Calculated properties

HgIn(11-20) on top of KO(010) / r²SCAN+rVV10 / shortest distance across: 2.31 Å / interface dipole: 2.44 eV